With r2SCAN, we obtain for Ca2Pd2In in C2/c an E above hull of 0.0 meV/atom, a cohesive energy (E_coh) of 3.72 eV per atom, a density of states at the Fermi energy of 0.28 per eV per atom, a γ_band of 3.35 mJ/(mol K²) and a volumetric mass density of 5.91 g cm⁻³.